{"compound": "Y₄Au₃Zn", "space_group": "P4/mmm, No. 123", "method": "vdW-DF2", "volume of the conventional unit cell [Å³]": 193.6, "number of atoms in the cell": 8}
{"compound": "Hf₃VNi₂Si₄", "space_group": "Cm, No. 8", "method": "r2SCAN", "unit cell volume (20 atoms) [Å³]": 296.2, "volume per atom [Å³]": 14.81}
{"compound": "Se", "space_group": "R3̄, No. 148", "method": "LDA", "cell volume (hexagonal axes) [Å³]": 423.1, "number of atoms in the cell": 18}
{"compound": "ZnIn2GeN4", "space_group": "I-4", "method": "r2SCAN", "cell volume V (16 atoms) [Å³]": 213.1}
{"compound": "wurtzite ZnS", "space_group": "P6₃mc, No. 186", "method": "PET-OMAD-S+D3(BJ) (machine-learned potential)", "unit cell volume (4 atoms) [Å³]": 74.74}
{"compound": "Mo₃InTe₃", "space_group": "P6₃/m, No. 176", "method": "PET-OMat-S (machine-learned potential)", "unit cell volume [Å³]": 372.0, "number of atoms in the cell": 14}
{"compound": "Mg₄PdAu₃", "space_group": "R3̄m, No. 166", "method": "r2SCAN", "unit-cell volume (hexagonal axes, 24 atoms) [Å³]": 409.0}
{"compound": "MoWSe₆", "space_group": "C2/m, No. 12", "method": "GAM", "cell volume [Å³]": 752.3, "number of atoms in the cell": 32, "volume per atom [Å³]": 23.51}